Simulation summary

Q: What does r2SCAN+U give for the lithium samarium iron oxide LiSm2FeO6 in R-3 (remark: 4f levels left out)?
A: The energy above hull (E_hull) is 8 meV/atom, the calculated density is 7.15 g/cm3 and the net magnetic moment excluding 4f moments is 0.00 μB per formula unit.

Task: estimate the r2SCAN meta-GGA result for the lanthanum palladium rhodium oxide La2PdRhO6 in C2/m.
Answer: energy above hull (E_hull) 71 meV/atom, cohesive energy 5.69 eV per atom and calculated density 7.25 g/cm3

Task: estimate the r2SCAN+rVV10 result for the rubidium calcium chloride RbCaCl3 in I4/mcm.
Answer: energy above hull (E_hull) 0.0 meV/atom, cohesive energy 4.04 eV per atom and calculated density 2.61 g/cm3

Task: estimate the r2SCAN meta-GGA result for KNaAgPS4 in I-4.
Answer: energy above hull (E_hull) 0.0 meV/atom, cohesive energy 3.35 eV per atom and calculated density 2.88 g/cm3

Q: What does r2SCAN+rVV10 give for the cesium sodium silver chloride CsNa2AgCl4 in Cmcm?
A: The energy above hull (E_hull) is 51 meV/atom, the cohesive energy is 3.21 eV per atom and the calculated density is 3.31 g/cm3.

Task: estimate the r2SCAN+U result for the manganese oxide Mn5O8 in R-3m.
Answer: energy above hull (E_hull) 100 meV/atom and calculated density 4.32 g/cm3
Experimentally, Mn5O8 (phase not stated) has a density of 4.85 g/cm³ (293 K).

Task: estimate the r2SCAN+U+rVV10 result for the potassium chromium tin bromide KCrSn2Br8 in P-1.
Answer: energy above hull (E_hull) 48 meV/atom, calculated density 4.28 g/cm3 and E_form (SOC) -1.039 eV per atom

Task: estimate the r2SCAN+rVV10 result for ordered TlSe0.5S0.5 in Fmmm.
Answer: energy above hull (E_hull) 4 meV/atom, cohesive energy 2.97 eV per atom, calculated density 7.96 g/cm3 and E_form (SOC) -0.302 eV per atom

Task: estimate the r2SCAN+rVV10 result for C17H16N4S in P-1.
Answer: energy above hull (E_hull) 202 meV/atom, cohesive energy 5.02 eV per atom and calculated density 1.40 g/cm3

Q: What does r2SCAN+rVV10 give for Tl2Sc2PaSe6 in C2/m?
A: The energy above hull (E_hull) is 24 meV/atom, the cohesive energy is 4.77 eV per atom, the calculated density is 6.26 g/cm3 and the E_form (SOC) is -1.453 eV per atom.

Q: What does r2SCAN+U give for the rubidium neptunium chloride Rb2NpCl6 in Fm-3m?
A: The energy above hull (E_hull) is 6 meV/atom and the calculated density is 3.61 g/cm3.

Task: estimate the r2SCAN+rVV10 result for the thallium lanthanum terbium selenide Tl2LaTbSe4 in P2/m (remark: 4f levels left out).
Answer: energy above hull (E_hull) 8 meV/atom, calculated density 7.04 g/cm3 and E_form (SOC) -1.586 eV per atom

Q: What does r2SCAN+U+rVV10 give for Co3TeO8 in P2/c?
A: The energy above hull (E_hull) is 141 meV/atom, the calculated density is 5.67 g/cm3 and the E_form (SOC) is -0.994 eV per atom.

Task: estimate the r2SCAN+U result for Li2MnV(PO4)2F2 in P-1.
Answer: energy above hull (E_hull) 8 meV/atom and calculated density 3.31 g/cm3

Task: estimate the r2SCAN+rVV10 result for the thallium zinc indium sulfide TlZnInS3 in P21/m.
Answer: energy above hull (E_hull) 75 meV/atom, cohesive energy 3.38 eV per atom, calculated density 5.57 g/cm3 and E_form (SOC) -0.698 eV per atom

Task: estimate the r2SCAN+rVV10 result for the rubidium telluride Rb2Te3 in Immm.
Answer: energy above hull (E_hull) 0.0 meV/atom, cohesive energy 2.71 eV per atom, calculated density 4.71 g/cm3 and E_form (SOC) -0.865 eV per atom

Task: estimate the r2SCAN meta-GGA result for the cesium potassium gold oxide Cs4K3Au3O2 in Immm.
Answer: energy above hull (E_hull) 47 meV/atom, cohesive energy 2.49 eV per atom, calculated density 4.85 g/cm3 and E_form (SOC) -0.692 eV per atom

Q: What does r2SCAN+rVV10 give for Rb3AsCl6 in P21/c?
A: The energy above hull (E_hull) is 40 meV/atom, the cohesive energy is 3.08 eV per atom and the calculated density is 2.88 g/cm3.

Task: estimate the r2SCAN+U result for FeTaNbO6 in P42nm.
Answer: energy above hull (E_hull) 12 meV/atom, calculated density 6.75 g/cm3 and E_form (SOC) -2.779 eV per atom

Task: estimate the r2SCAN meta-GGA result for CdNpO4 in Cmmm.
Answer: energy above hull (E_hull) 0.0 meV/atom, cohesive energy 5.28 eV per atom, calculated density 8.15 g/cm3 and E_form (SOC) -2.517 eV per atom

Task: estimate the r2SCAN+rVV10 result for C10H22MgO2 in C2/c.
Answer: energy above hull (E_hull) 246 meV/atom, cohesive energy 4.10 eV per atom and calculated density 1.16 g/cm3

Task: estimate the r2SCAN+rVV10 result for the rubidium indium aluminum chloride RbInAl2Cl8 in R-3.
Answer: energy above hull (E_hull) 9 meV/atom, cohesive energy 3.64 eV per atom and calculated density 2.58 g/cm3

Q: What does r2SCAN meta-GGA give for BaSi7P10 in P1?
A: The energy above hull (E_hull) is 0.0 meV/atom, the cohesive energy is 4.18 eV per atom and the calculated density is 2.87 g/cm3.

Task: estimate the r2SCAN+U result for CuFeAsO6 in C2/c.
Answer: energy above hull (E_hull) 140 meV/atom and calculated density 5.43 g/cm3